Simulation summary

Rh9Y2La in R-3m was studied in DFT (r2SCAN), where its computed Eg equals 0.00 eV.
Within r²SCAN+rVV10, NaTl2HoI6 in R3 (remark: 4f levels left out) is found to have a computed Eg of 3.49 eV.
Within r²SCAN+rVV10, Al3Pt2Ni2Si5 in Fmm2 is found to have a computed Eg of 0.00 eV.
A free-standing 2D crystal of CaFAt in P4/nmm (2 ML) was studied in DFT (LDA), where its computed Eg equals 3.00 eV.
C4Cl4S3 in P-1 was studied in HISS+SOC, where its computed Eg equals 3.56 eV.
Within hybrid DFT (HSE06), ErNd3O6 in R-3 (remark: 4f levels left out) is found to have a computed Eg of 5.50 eV.
Within HSEsol, LaCsP4O12 in P2_1 is found to have a computed Eg of 7.22 eV.
TlVPS5 in C2/m was studied in DFT (r2SCAN), where its computed Eg equals 0.17 eV.
Within DFT (r2SCAN), a (001) slab of Bi2NiO6 in P4_2/mnm (thickness t = 19.5 Å) is found to have a computed Eg of 0.00 eV.
Within LC-ωPBE, Ti2HfGeO8 in Cmm2 is found to have a computed Eg of 8.79 eV.
Within DFT (r2SCAN), Rh5Mo4Mg in P4/mmm is found to have a computed Eg of 0.00 eV.
Within HISS, GaIn4P2As3 in R3m is found to have a computed Eg of 0.96 eV.
IrCaF6 in R-3 was studied in hybrid DFT (HSE06), where its computed Eg equals 2.10 eV.
U2CeK2Se6 in C2/m was studied in hybrid DFT (HSE06), where its computed Eg equals 0.37 eV.
Within HISS, Sn2Cd2MgO5 in Cm is found to have a computed Eg of 1.88 eV.
Within hybrid DFT (HSE06), Ti2O9P2 in C2/m is found to have a computed Eg of 4.28 eV.